{"formula": "zinc-blende gallium arsenide", "xc": "DFT (PBE)", "unit cell volume [Å³]": 191.7, "number of formula units Z": 4}
{"formula": "trigonal TaNbC", "sg": "P3m1", "xc": "DFT-LDA", "unit cell volume [Å³]": 40.41, "number of atoms in the cell": 3}
{"formula": "orthorhombic Hf4NbCrN6", "sg": "Amm2", "xc": "r2SCAN meta-GGA", "remark": "doubtful: two programs disagree under PBEsol", "unit cell volume (24 atoms) [Å³]": 270.3, "volume per atom [Å³]": 11.26}
{"formula": "monoclinic BaCu2MnBr8", "sg": "C2/m", "xc": "r²SCAN+U+rVV10", "unit cell volume [Å³]": 715.7, "number of atoms in the cell": 24, "volume per atom [Å³]": 29.82}
{"formula": "tetragonal AgCu2Al2", "sg": "P4/mbm", "xc": "DFT (PBEsol)", "unit cell volume (10 atoms) [Å³]": 139.8}
{"formula": "tetragonal zinc gallium telluride (ZnGa2Te4)", "sg": "P-42m", "xc": "r2SCAN meta-GGA", "unit cell volume (7 atoms) [Å³]": 214.1}
{"formula": "trigonal BaMgO2", "sg": "P3121", "xc": "PBEsol0", "unit cell volume (Z = 3) [Å³]": 197.5}
{"formula": "Ti3GeO8", "sg": "Cmmm", "xc": "r2SCAN meta-GGA", "unit cell volume [Å³]": 243.6, "number of atoms in the cell": 24}
{"formula": "trigonal Bi2Sn5S8", "sg": "P-3m1", "xc": "r²SCAN+rVV10", "unit cell volume [Å³]": 372.6, "number of formula units Z": 1}
{"formula": "monoclinic ZrTi2VO8", "sg": "Cm", "xc": "PET-OMat-S+D3(BJ) (machine-learned potential)", "unit cell volume (Z = 2) [Å³]": 305.4, "volume per atom [Å³]": 12.72}
{"formula": "antiperovskite Ca3NSb", "xc": "DFT (PBEsol)", "unit cell volume [Å³]": 111.3, "number of atoms in the cell": 5}
{"formula": "tetragonal Mn4NO", "sg": "I41md", "xc": "PET-OMat-S (machine-learned potential)", "remark": "not the ground state; doubtful: it relaxed to a cell whose proportions differ from the given one's by over 8%", "unit cell volume [Å³]": 348.9, "number of atoms in the cell": 24}
{"formula": "trigonal NaAlS2", "sg": "P-3m1", "xc": "PBEsol+D3(BJ)", "unit cell volume [Å³]": 69.20, "number of formula units Z": 1}
{"formula": "tetragonal CaCoAuGe2", "sg": "I-4m2", "xc": "HSEsol", "remark": "doubtful", "unit cell volume [Å³]": 184.0, "number of atoms in the cell": 10}
{"formula": "Ni2Al", "sg": "I4/mcm", "xc": "DFT (PBEsol)", "unit cell volume [Å³]": 142.3, "number of formula units Z": 4}
{"formula": "tetragonal Zn3Se2Te", "sg": "I-4m2", "xc": "DFT (PBEsol)", "unit cell volume (Z = 2) [Å³]": 290.3}